{"formula": "CsDyMo2O8", "sg": "P2/c", "xc": "r2SCAN", "conventional cell volume (Z = 2) [Å³]": 387.1, "volume per atom [Å³]": 16.13}
{"formula": "W3Ta2MoAl2", "sg": "Pm", "xc": "PBEsol", "conventional cell volume [Å³]": 125.7, "number of atoms in the cell": 8, "volume per atom [Å³]": 15.72}
{"formula": "MnNiTe2", "sg": "R-3m", "xc": "PET-OMat-S (machine-learned potential)", "conventional cell volume (hexagonal axes) [Å³]": 250.0, "number of formula units Z": 3}
{"formula": "InAlPSb", "sg": "Cm", "xc": "PBEsol", "conventional cell volume (16 atoms) [Å³]": 430.0}
{"formula": "Ta2Re2S6TeSe", "sg": "Cm", "xc": "PBEsol", "remark": "doubtful: it relaxed to a cell whose proportions differ from the given one's by over 8%", "conventional cell volume [Å³]": 481.2, "number of atoms in the cell": 24, "volume per atom [Å³]": 20.05}
{"formula": "InB4N2As3", "sg": "R3m", "xc": "PBEsol", "conventional cell volume (hexagonal axes) [Å³]": 367.9, "number of formula units Z": 3}
{"formula": "WMo3N4", "sg": "P-6m2", "xc": "PET-OMat-S (machine-learned potential)", "conventional cell volume (8 atoms) [Å³]": 81.20}
{"formula": "AuIrF8", "sg": "P21", "xc": "PBE", "conventional cell volume (Z = 2) [Å³]": 407.2}
{"formula": "Tl2VO4", "sg": "P21/m", "xc": "r2SCAN+U", "conventional cell volume [Å³]": 466.2, "number of formula units Z": 4}
{"formula": "SrY4Au5", "sg": "P4/mmm", "xc": "r2SCAN", "conventional cell volume (10 atoms) [Å³]": 238.9, "volume per atom [Å³]": 23.89}
{"formula": "HgTe", "sg": "F-43m", "xc": "PBE", "conventional cell volume (8 atoms) [Å³]": 293.4, "volume per atom [Å³]": 36.68}
{"formula": "CsNaThF6", "sg": "Amm2", "xc": "HSE06", "conventional cell volume (Z = 2) [Å³]": 399.8}
{"formula": "SnPd2Cu", "sg": "Fm-3m", "xc": "HSE06", "conventional cell volume [Å³]": 247.2, "number of formula units Z": 4}
{"formula": "MoNi2", "sg": "P6/mmm", "xc": "r2SCAN", "conventional cell volume [Å³]": 35.95, "number of atoms in the cell": 3}
{"formula": "RuCo8Zn7Sb8", "sg": "Fm-3m", "xc": "PBE", "conventional cell volume [Å³]": 1571, "number of formula units Z": 4}
{"formula": "Rb2MnGeCl6", "sg": "Fm-3m", "xc": "r2SCAN+U+rVV10", "conventional cell volume (40 atoms) [Å³]": 1074, "volume per atom [Å³]": 26.84}